With HSE06, we obtain for Li$_{2}$Cu$_{8}$B$_{19}$C$_{22}$N$_{19}$I$_{10}$ (P1) a calculated E$_{g}$^dir of 0.58 eV and a bandgap calculated with spin–orbit coupling (SOC) of 0.59 eV.
Calculations on Cs2CeTe3O12 (R-3m) with r2SCAN yield an in-plane electron effective mass m*$_{ab}$ of 1.7 m0 and an electron mass parallel to the c-axis of 1.8 m0.